Simulation summary

| Compound | Symmetry | Functional | Result |
|---|---|---|---|
| Cu<sub>2</sub>ReCl<sub>6</sub> | No. 14 | r²SCAN+rVV10 | conventional cell volume (Z = 2) 383.8 Å³ |
| Rb<sub>2</sub>EuBe<sub>2</sub>F<sub>8</sub> | No. 166 | PBE+U | cell volume V (hexagonal axes, 39 atoms) 589.7 Å³; volume per atom 15.12 Å³ |